Computed values

[r2SCAN meta-GGA] WCrCoIr [Pmmm]: highest NQR line (Co) = 1.72 MHz
[r2SCAN+rVV10] CsLiOsCl6 [P312, No. 149]: highest NQR line (Li) = 0.009 MHz, field gradient Vzz (Cl) = 17.6 ×10²¹ V/m², field gradient's asymmetry (Cl) = 0.21, quadrupole coupling size (Cl) = 34.7 MHz, highest NQR line (Cl) = 17.5 MHz